First-principles data

compound & symmetry & functional & calculated lowest direct energy gap at the G0W0 level including spin–orbit interaction [eV] & calculated G0W0+SOC direct–fundamental gap difference [eV] \\
\hline
monoclinic KBiP₂S₆ & P2₁ & G0W0@r2SCAN (with r2SCAN's spin-orbit coupling added) & 2.96 & 0.18 \\
alpha-PbO2-type germanium(IV) oxide & - & G0W0@r2SCAN (with r2SCAN's spin-orbit coupling added) & 4.71 & 0.00 \\